Calculated properties

| crystal | space group | functional | volume of the conventional unit cell (20 atoms) [Å³] |
|---|---|---|---|
| RbScGaF7 | No. 38 | r2SCAN | 269.5 |